First-principles data

[PBEsol+U] Yb2O2S (space group P-3m1, #164): maximum polar LO phonon wavenumber = 533 cm-1
[r²SCAN+U shifted to the HSE06 gap] Ag3MnF6 (space group P21/c, #14): refractive index n (λ → ∞) = 1.77, ε_∞ = 3.12, n(589 nm) = 1.83, Δn(λ → ∞) = 0.071, Δn at 589 nm = 0.093, ν_d = 13
[r2SCAN] YbAl2Si2O8 (space group P-3c1): volume per atom = 13 Å³/atom
[r2SCAN] SrPd2AsP (space group I4mm, #107): C11 = 166 GPa, C12 = 52.7 GPa, C13 = 75.9 GPa, C33 = 155 GPa, C44 = 54.5 GPa, C66 = 32.8 GPa
[r²SCAN+rVV10] SmHgMo2O8 (space group P-1, #2): volume per atom = 16 Å³/atom
[r2SCAN] NaPO3NH3 (space group P63, #173), absolute temperature 300 K: cubic-to-harmonic force ratio in percent at classical thermal displacements = 16
[r2SCAN] Sc2WN4 (space group P2/c, #13): net magnetic moment μ = 0.0 μB/atom
[r2SCAN] ZrVGa2 (space group Pnma, #62): mean Zr Bader volume = 15.5 Å3, mean V Bader volume = 14.2 Å3, mean Ga Bader volume = 18.8 Å3
[HSE06+D3] Cs2Pt (space group P-3m1): net magnetic moment μ = 0.0 μB/atom
[rigid-ion Morse (force field)] SrCaSn3O8 (space group Cm, #8): volume per atom = 15 Å³/atom
[GW (G0W0@HSE06)] In2GaAs3 (space group I-4m2): calculated E_gap = 0.7 eV
[r²SCAN+rVV10] NaTlB2Cl8 (space group R-3, #148): electron effective mass for density of states calculations = 4.0 m0, N_c at room temperature = 2e+20 cm⁻³, energy separation to the next conduction band = 0.13 eV, effective hole mass = 6.1 m0, m*_DOS,h = 14 m0, effective density of states in the valence band at room temperature = 1.3e+21 cm⁻³